According to r2SCAN+rVV10, AgCu2TaSe4 (P-42m) has a G of 18 GPa and a Young's modulus of 47 GPa. According to AM05, Sb substituting for Ge (site 2 of 3) in Sn2Ge3 (C2/m) (1 in 18) (remark: doubtful: it includes the strain energy of another functional's geometry) has a substitution energy E_sub of 0.33 eV. According to PET-OMat-S (machine-learned potential), CoNb2Si2 (C2/m) has a bulk modulus K of 201 GPa. At the r2SCAN meta-GGA level, NaCaAlSi2O7 (P21) shows an absolute value of eQV_zz/h at the calcium nucleus of 2.52 MHz, a highest pure quadrupole resonance frequency of calcium of 0.540 MHz, a main component Vzz of the EFG tensor at Al of 1.83 ×10²¹ V/m², an EFG asymmetry parameter η at the Al site of 0.04, an absolute value of eQV_zz/h at the aluminum nucleus of 6.47 MHz and a highest pure quadrupole resonance frequency of aluminum of 1.94 MHz. At the r2SCAN shifted to the HSE06 gap level, α-lithium uranyl phosphate shows a static refractive index n(0) of 1.77, an ε_inf of 3.15, a refractive index at 589 nm of 1.81, a long-wavelength birefringence of 0.081, a Δn at 589 nm of 0.076 and an Abbe number of 35. According to GGA-PBEsol, YMoN3 (Ama2) (-0.75% biaxial strain in the (010) plane) has a static dielectric constant of 24.5. At the r2SCAN meta-GGA level, Sc4InC2As (P-6m2) shows an average partial charge on scandium by Bader partitioning of 1.67 e, an average partial charge on indium by Bader partitioning of -1.03 e, an average partial charge on carbon by Bader partitioning of -2.21 e and an average partial charge on arsenic by Bader partitioning of -1.23 e. At the r2SCAN+U level, Na10Co4O9 (P-1) shows a bulk modulus K of 56 GPa. According to optB88-vdW, silver gallium diselenide (AgGaSe2) (P-4m2) (remark: doubtful: it includes the strain energy of another functional's geometry) has a relative energy vs. the I-42d polymorph of 31.33 meV per atom. At the r2SCAN+rVV10 level, Y3Sb2P (P-3m1) shows a bulk modulus K of 73 GPa. At the r2SCAN with HSE06 band edges level, Sm on InAlP2(110) (remark: this method failed a lab check: a barrier's change between two contacts on one III–V crystal; this method failed a lab check: a barrier's change between two nitrides or other such compounds on Si or Ge; 4f levels left out) shows a φBn of 0.83 eV and a φBp of 1.41 eV. At the r2SCAN+rVV10 level, TlBeSbCl6 (P3) shows an average electron effective mass of 2.10 m_e.